When TaYO4 (P-4m2) is calculated with r2SCAN, the cell volume V is 68.34 Å³, the number of atoms in the cell is 6 and the volume per atom is 11.39 Å³.
When GaIrCe (P4/nmm) is calculated with r2SCAN, the cell volume V (Z = 2) is 128.9 Å³ and the volume per atom is 21.49 Å³.
When La3BiNTe (P21/m) is calculated with r²SCAN+rVV10, the cell volume V is 402.4 Å³ and the number of formula units Z is 2.
We ran PET-OMat-S (machine-learned potential) on SrTiO3 (P4mm) and found that its cell volume V (Z = 1) is 61.73 Å³ and its volume per atom is 12.35 Å³.
When SnZrSrBaO6 (F-43m) is calculated with r2SCAN, the cell volume V is 565.5 Å³ and the number of formula units Z is 4.
When YScO3 (P2/m) is calculated with PBE, the cell volume V (Z = 2) is 126.2 Å³ and the volume per atom is 12.62 Å³.
When NaKCsSb (P-3m1) is calculated with r²SCAN+rVV10, the cell volume V is 324.8 Å³, the number of formula units Z is 2 and the volume per atom is 40.60 Å³.
When CuRhCa (Pnma) is calculated with r²SCAN+rVV10, the cell volume V (Z = 4) is 214.4 Å³.
We ran PBEsol on cubic ZnRbF3 and found that its cell volume V (5 atoms) is 69.18 Å³.
We ran MACE-MPA-0 (machine-learned potential) on PaSO (F-43m) and found that its cell volume V is 221.1 Å³ and its number of atoms in the cell is 12.
We ran r²SCAN+rVV10 on Sc3Se3S (I4132) and found that its cell volume V is 1215 Å³ and its number of atoms in the cell is 56.
When Zn17Pb3S17 (P3m1) is calculated with r2SCAN, the cell volume V is 771.1 Å³, the number of atoms in the cell is 37 and the volume per atom is 20.84 Å³.